r2SCAN+U run on CuLi2O8W2 (space group #2) finished: energy of a vacancy of O in a face = 3.58 eV